Calculated properties

With HSE06 hybrid DFT, we obtain for delafossite CuInO2 in R-3m (+1.2% shear strain between [0001] and [1-100]) a calculated smallest direct gap of 2.647 eV, an energy relative to the unstrained cell of 0.118 meV/atom and a shear stress of 0.230 GPa.
Calculations on GaCo₂ScY in Imm2, No. 44 with r2SCAN meta-GGA yield a states at the Fermi level of 0.71 per eV per atom.
With r2SCAN meta-GGA, we obtain for Sc2Mg3Pd4 in P-3m1 a resistivity times mean free path along worst axis of 13.2 ×10⁻¹⁶ Ω m².
Calculations on GeZr₃O₈ in P-4m2, No. 115 with MACE-MPA-0 (machine-learned potential) (remark: without LO-TO splitting) yield a highest zone-center phonon frequency of 647 cm⁻¹.